DFT results

r2SCAN+rVV10 predicts that Ni2Si(101) (Pnma)/CaMg2N2(10-11) (P-3m1) has a shortest distance across of 1.78 Å and an interface dipole of 2.69 eV.

r2SCAN+rVV10 gives NbPd3(001) (I4/mmm)/InN(10-10) (P63mc) a shortest distance across of 1.88 Å and an interface dipole of 0.423 eV.

r2SCAN+rVV10 predicts that Pd(100) (Fm-3m)/Zn2SnO4(001) (Imma) [spinel (100)] has a shortest distance across of 2.16 Å.

r2SCAN+rVV10 predicts that Ti(0001) (P63/mmc)/SiO2(101) (I-42d) has a shortest distance across of 2.08 Å.

r2SCAN+rVV10 predicts that VN(100) (Fm-3m)/SrTiO3(100) (Pm-3m) has a shortest distance across of 2.02 Å and an interface dipole of -0.29 eV.

r2SCAN+rVV10 predicts that Cu(111) (Fm-3m)/ScB12(111) (Fm-3m) has a shortest distance across of 2.09 Å.

r2SCAN+rVV10 predicts that CaHCl(001) (P4/nmm)/ZnGa2O4(100) (Fd-3m) has a shortest distance across of 2.41 Å.

r2SCAN+rVV10 gives Ti3AlN(100) (Pm-3m)/BaZnOS(010) (Cmcm) a shortest distance across of 2.45 Å and an interface dipole of 0.94 eV.

r2SCAN+rVV10 gives TaO2(100) (P42/mnm)/SnS(100) (Pnma) a shortest distance across of 2.80 Å and an interface dipole of 0.201 eV.

r2SCAN+rVV10 gives Cu(100) (Fm-3m)/MgTe2O5(001) (Pbcn) a shortest distance across of 2.22 Å and an interface dipole of 0.991 eV.

r2SCAN+rVV10 gives NbAs(001) (I41md)/NiSi(001) (Pnma) a shortest distance across of 2.44 Å.

r2SCAN+rVV10 gives NbN(10-10) (P-6m2)/ZnTe(110) (F-43m) a shortest distance across of 2.04 Å and an interface dipole of 0.426 eV.